Simulation summary

| compound | symmetry | system | method | result |
|---|---|---|---|---|
| Sr2GeSiN4 | I-4 | on the lattice of Ca2GeSiN4 | HSE06+BSE | electron–hole binding energy of the lowest direct excitonic state 0.552 eV; first bright exciton energy E_X 4.769 eV; index of refraction at 589 nm (excitons included) 2.316 |
| Cu2GeS2Te | Imm2 | - | hybrid DFT (HSE06) | average volume per atom 21.2 A^3/atom |
| Re(0001)/YN(100) junction | - | - | r²SCAN+rVV10 | shortest nearest-neighbor distance across the interface 2.10 Å; interface dipole Δ 2.24 eV |
| TiWAl | I4mm | - | DFT-PBEsol | lowest ω_opt(Γ) (< 0 if imaginary) 200.9 cm-1 |